First-principles data

Q: What does r2SCAN+rVV10 give for the RbK2TbV2O8(0001) surface in P-3m1, no. 164 (remark: may be polar)?
A: The surface energy is 0.90 J/m².

Task: estimate the r2SCAN+rVV10 result for Sr8SbP4 in C2/m, no. 12.
Answer: log moment slope with log volume -0.45 and hydrostatic bulk modulus 21.1 GPa

Task: estimate the PBEsol+D3(BJ) result for Li2AlH5 in P4/mmm, no. 123.
Answer: volume 9.4 Å³ per atom

Q: What does r2SCAN with HSE06 band edges give for a Cr-for-Ga substitution (Cr_{Ga}) in Ga7AlP8 in F-43m, no. 216 (Wyckoff site 4a, (x, y, z) = (0, 0, 0), atomic chemical potentials minimizing the defect formation energy)?
A: The formation energy with Fermi level at valence band top (charge +1) is 0.92 eV, the formation energy with Fermi level at valence band top (charge 0) is 1.41 eV, the formation energy with Fermi level at valence band top (charge -1) is 2.74 eV and the formation energy with Fermi level at valence band top (charge -2) is 4.71 eV.

Task: estimate the ωB97X result for C2Br4S2 in P21/c, no. 14 (constrained to the C2Cl4S2 lattice).
Answer: theoretical band gap 8.50 eV

Task: estimate the r²SCAN result for Au5Zn2 in C2/c, no. 15.
Answer: interband ε2 (0.5 eV) 107, interband ε2 (0.75 eV) 72, interband ε2 (1 eV) 50, interband ε2 (1.25 eV) 33, interband ε2 (1.5 eV) 19 and interband ε2 (2 eV) 7.0

Q: What does r²SCAN give for YNi2Al3 in P6/mmm?
A: The resistivity rise at 300 K is 0.38 % per K, the resistivity at 77 K is 1.8 μΩ cm, the resistivity of 8nm wire along best of three axes at 300 K is 19 μΩ cm, the current weighted mean free path at 300 K is 13 nm, the Drude lifetime at 300 K is 21 fs and the electronic thermal conductivity by Wiedemann Franz at 300 K is 50 W/(m K).

Task: estimate the SCAN result for W3Ru in Pm-3m, no. 221.
Answer: volume 15.0 Å³ per atom

Q: What does HSE give for a complex of a N-for-Se substitution and a N-for-Se substitution (N_{Se}–N_{Se}) in zinc-blende ZnSe (remark: the host may rearrange around N_Se–N_Se(+2))?
A: The transition level above valence band (+3/+2) is 0.33 eV, the transition level below conduction band (+3/+2) is 2.09 eV, the transition level above valence band (+2/-2) is 0.94 eV and the transition level below conduction band (+2/-2) is 1.48 eV.

Task: estimate the r²SCAN result for La2Pt3AuZn4 in P-4m2.
Answer: mean Bader charge (La) 1.68 e, mean Bader charge (Pt) -1.26 e, mean Bader charge (Au) -0.75 e and mean Bader charge (Zn) 0.29 e

Q: What does PBEsol+DMFT give for Fe5GaZn2 in P4/mmm, no. 123?
A: The largest lasting moment of a d shell in the paramagnet is 1.920 μB and the largest instantaneous moment of a d shell is 2.371 μB.

Q: What does r²SCAN give for Lu3NiRh2 in P4/mmm, no. 123?
A: The interband ε2 (0.5 eV) is 79, the interband ε2 (0.75 eV) is 48, the interband ε2 (1 eV) is 25, the interband ε2 (1.25 eV) is 18, the interband ε2 (1.5 eV) is 12 and the interband ε2 (2 eV) is 9.0.

Q: What does r2SCAN+rVV10 with HSE06 band edges give for Al vacancy in MgInAlTe4 in I-4?
A: The transition level above valence band (0/-1) is 0.84 eV, the transition level below conduction band (0/-1) is 1.34 eV, the transition level above valence band (-2/-3) is 1.77 eV and the transition level below conduction band (-2/-3) is 0.42 eV.

Q: What does r²SCAN give for Ra2CeOsO6 in Fm-3m, no. 225?
A: The field gradient Vzz (Ra) is -3.49 ×10²¹ V/m², the field gradient's asymmetry (Ra) is 0.40, the field gradient Vzz (O) is 5.06 ×10²¹ V/m², the field gradient's asymmetry (O) is 0.32, the quadrupole coupling size (O) is 3.13 MHz and the highest NQR line (O) is 0.923 MHz.

Q: What does r²SCAN give for Sc2PtGa in P21/m, no. 11?
A: The interband ε2 (3 eV) is 10 and the interband ε2 (5 eV) is 10.

Q: What does r²SCAN give for a self-trapped hole in V2WO8 in Cm, no. 8?
A: The trapping energy is 0.37 eV, the level above valence band is 1.43 eV and the distortion energy is 1.06 eV.